Simulation summary

At the DD-RSH-CAM level, V_As in CuPt-ordered Ga0.5Al0.5As (site at 0 0 0.62, multiplicity 3, Wyckoff letter a) (remark: further charges may be stable) shows a (3+/+) transition level above the valence band of 0.29 eV, a (3+/+) transition level below the conduction band of 1.64 eV, a (+/-) transition level above the valence band of 0.93 eV, a (+/-) transition level below the conduction band of 0.99 eV, a (-/3-) transition level above the valence band of 1.76 eV and a (-/3-) transition level below the conduction band of 0.16 eV. At the r²SCAN+rVV10 level, YAtBr2 (C2/m) shows a convex hull distance ΔE_hull of 5 meV/atom, a density of 4.96 g/cm3 and a ΔH_f (incl. SOC) of -1.806 eV/atom.